Calculated properties

With PBE0, we obtain for Ti8EuCa3F40 in Cm a volume of the unit cell (104 atoms) of 1682 Å³.
Calculations on Al12Ni7Na9O36 in C2/m with DFT-r2SCAN yield a volume of the unit cell of 1318 Å³, a number of atoms in the cell of 128 and a volume per atom of 10.30 Å³.
Calculations on SnAl6Pb2Si6O24 in P-3 with DFT-r2SCAN yield a volume of the unit cell (39 atoms) of 537.0 Å³ and a volume per atom of 13.77 Å³.
With DFT-PBEsol, we obtain for PtSr2TeO6 in I4/m a volume of the unit cell of 276.2 Å³ and a number of formula units Z of 2.
With r2SCAN+D3(BJ), we obtain for C5Cl2BrI2N in P2_1/c a volume of the unit cell (44 atoms) of 981.8 Å³.
With rev-vdW-DF2, we obtain for WPtSe4 in P2/m a volume of the unit cell of 129.4 Å³ and a number of atoms in the cell of 6.
With DFT-PBEsol, we obtain for GeSiO3 in Amm2 a volume of the unit cell (Z = 2) of 116.4 Å³.
Calculations on BaLiSF in Cmcm with DFT-HSE06 yield a volume of the unit cell of 311.5 Å³, a number of atoms in the cell of 16 and a volume per atom of 19.47 Å³.
With revPBE+D3, we obtain for Zn3Pb2SeTe4 in Imm2 a volume of the unit cell of 675.3 Å³, a number of formula units Z of 2 and a volume per atom of 33.76 Å³.
With r2SCAN+U, we obtain for NbTi2O5 in C2 a volume of the unit cell (Z = 4) of 365.1 Å³ and a volume per atom of 11.41 Å³.
With DFT-HSE06, we obtain for PdSrF6 in Fm-3m a volume of the unit cell (32 atoms) of 637.6 Å³ and a volume per atom of 19.92 Å³.
Calculations on Bi4K3Te8 in R-3m with DFT-r2SCAN yield a volume of the unit cell (hexagonal axes) of 1756 Å³ and a number of atoms in the cell of 45.